Calculated properties

Within PBEsol, Hg3Ti6N4 [P6_3/mmc] is found to have a unit cell volume of 337.5 Å³ and a number of formula units Z of 2.

Within PET-MAD-S 1.6 (machine-learned potential), TiRuIrAl [P4mm] is found to have a volume of the conventional unit cell of 56.29 Å³ and a number of atoms in the cell of 4.

vanadium oxyhydroxide [Pmn2_1] was studied in r2SCAN+U+rVV10, where its conventional cell volume equals 65.60 Å³ and its number of formula units Z equals 2.

Within r2SCAN+rVV10, Ti2CdC MAX phase is found to have a volume of the conventional unit cell (8 atoms) of 118.1 Å³.

LaSc2F3At6 [Cm] was studied in HSE06+D3(BJ), where its unit cell volume (24 atoms) equals 654.0 Å³.

pyrite-type magnesium peroxide was studied in PBE0, where its volume of the unit cell (12 atoms) equals 112.9 Å³.

TbMnGe [Pnma] was studied in r2SCAN, where its unit cell volume equals 240.7 Å³ and its number of atoms in the cell equals 12.

Within MS2, VWO4 [I-4m2] is found to have a volume of the unit cell (Z = 2) of 123.4 Å³.

GaSi11 [Cm] was studied in PET-MAD-S 1.6 (machine-learned potential), where its cell volume V equals 372.6 Å³ and its number of formula units Z equals 2.

Nb6InSn [Pm-3] was studied in r2SCAN, where its cell volume (8 atoms) equals 149.3 Å³.

MnCdZnO3 [P-3m1] was studied in vdW-DF2 (remark: not the ground state), where its unit cell volume equals 148.3 Å³ and its number of atoms in the cell equals 12.

Mg2Zn3S4Se [R3m] was studied in PBEsol, where its unit cell volume (hexagonal axes, 30 atoms) equals 647.2 Å³.